{"compound": "Ti4O5", "space_group": "I4/m, #87", "method": "PET-OMat-S (machine-learned potential)", "cell volume V [Å³]": 183.9, "number of formula units Z": 2}
{"compound": "Sc2HfP2", "space_group": "Immm", "method": "DFT-HSE06", "cell volume V (Z = 2) [Å³]": 204.5}
{"compound": "Cd4SeS3", "space_group": "Cm, #8", "method": "PET-OMAD-S (machine-learned potential)", "cell volume V [Å³]": 409.1, "number of formula units Z": 2}
{"compound": "Hg2Zn4S3Se3", "space_group": "P3m1", "method": "PET-OMAD-S (machine-learned potential)", "cell volume V [Å³]": 272.8, "number of formula units Z": 1, "volume per atom [Å³]": 22.73}
{"compound": "Ta2NbGe6", "space_group": "C222", "method": "PET-OMat-S (machine-learned potential)", "cell volume V [Å³]": 296.3, "number of atoms in the cell": 18}
{"compound": "TaNbMo8", "space_group": "Cmmm, #65", "method": "PET-OMat-S (machine-learned potential)", "cell volume V [Å³]": 324.8, "number of formula units Z": 2}
{"compound": "Ta5AlC4", "space_group": "R-3m, #166", "method": "DFT-r2SCAN", "cell volume V (hexagonal axes) [Å³]": 376.2, "number of formula units Z": 3}
{"compound": "SnSeTe", "space_group": "P63mc", "method": "rev-vdW-DF2", "cell volume V [Å³]": 169.2, "number of atoms in the cell": 6}
{"compound": "MgCd5O6", "space_group": "P31m", "method": "DFT-PBEsol", "cell volume V (12 atoms) [Å³]": 183.7}
{"compound": "Fr2PuBr6", "space_group": "Fm-3m, #225", "method": "r2SCAN+rVV10", "cell volume V (36 atoms) [Å³]": 1346}
{"compound": "LiY2Si2", "space_group": "P4/mbm, #127", "method": "DFT-r2SCAN", "cell volume V [Å³]": 215.9, "number of formula units Z": 2}
{"compound": "SrMgO2", "space_group": "P4/mmm, #123", "method": "DFT (LDA)", "cell volume V (Z = 1) [Å³]": 53.50}
{"compound": "LaBiAl2O6", "space_group": "R32", "method": "PET-OMat-S (machine-learned potential)", "cell volume V (hexagonal axes, Z = 3) [Å³]": 332.7}
{"compound": "Ba2PtZn", "space_group": "Amm2", "method": "DFT-PBEsol", "cell volume V [Å³]": 249.0, "number of formula units Z": 2}
{"compound": "B2O3", "space_group": "C2, #5", "method": "DFT-r2SCAN", "cell volume V (120 atoms) [Å³]": 8203}
{"compound": "CuNiF6", "space_group": "R-3, #148", "method": "DFT-r2SCAN", "cell volume V (hexagonal axes) [Å³]": 260.4, "number of formula units Z": 3}
{"compound": "RbV5Te8", "space_group": "C2/m, #12", "method": "r2SCAN+rVV10", "cell volume V (28 atoms) [Å³]": 746.5}
{"compound": "La3ScO6", "space_group": "Amm2, #38", "method": "DFT-HSE06", "cell volume V [Å³]": 312.1, "number of formula units Z": 2}
{"compound": "CoNiSi2", "space_group": "Pmn21, #31", "method": "MACE-MPA-0 (machine-learned potential)", "cell volume V [Å³]": 94.49, "number of formula units Z": 2}
{"compound": "MgCoGa", "space_group": "I4mm, #107", "method": "HISS", "remark": "doubtful", "cell volume V [Å³]": 93.27, "number of atoms in the cell": 6, "volume per atom [Å³]": 15.54}
{"compound": "ordered Sn0.5Si0.5O2", "space_group": "Pmn21, #31", "method": "MACE-MPA-0 (machine-learned potential)", "cell volume V [Å³]": 122.7, "number of atoms in the cell": 12}
{"compound": "Ge2SeTe", "space_group": "Cm", "method": "DFT-r2SCAN", "cell volume V [Å³]": 206.7, "number of formula units Z": 2}
{"compound": "K4SiGeAs4", "space_group": "I222", "method": "SevenNet-0 (machine-learned potential)", "cell volume V [Å³]": 618.8, "number of atoms in the cell": 20, "volume per atom [Å³]": 30.94}
{"compound": "ordered InAs0.25Sb0.75", "space_group": "Amm2, #38", "method": "DFT-r2SCAN", "cell volume V (16 atoms) [Å³]": 536.5}
{"compound": "BiFeO3", "space_group": "R-3c, #167", "method": "DFT-r2SCAN", "cell volume V (hexagonal axes, 30 atoms) [Å³]": 361.1}
{"compound": "NaMgAuF6", "space_group": "P312, #149", "method": "DFT-PBEsol", "cell volume V (Z = 1) [Å³]": 123.3}
{"compound": "HfFe11Co4Be32", "space_group": "F-43m", "method": "DFT-r2SCAN", "cell volume V [Å³]": 1707, "number of atoms in the cell": 192, "volume per atom [Å³]": 8.890}
{"compound": "C26H28N6O4S2", "space_group": "P-1, #2", "method": "r2SCAN+rVV10", "cell volume V (66 atoms) [Å³]": 607.9}
{"compound": "TlFe2Br6Cl2", "space_group": "P-3, #147", "method": "r2SCAN+U+rVV10", "cell volume V (11 atoms) [Å³]": 375.2}
{"compound": "KTaO2", "space_group": "R3m, #160", "method": "SevenNet-l3i5 (machine-learned potential)", "cell volume V (hexagonal axes) [Å³]": 153.8, "number of formula units Z": 3}
{"compound": "CaNiIn2", "space_group": "Cmcm, #63", "method": "DFT-r2SCAN", "cell volume V (Z = 4) [Å³]": 341.0}
{"compound": "Ba7CdSn12O32", "space_group": "Cm, #8", "method": "r2SCANh", "cell volume V [Å³]": 1655, "number of atoms in the cell": 104, "volume per atom [Å³]": 15.91}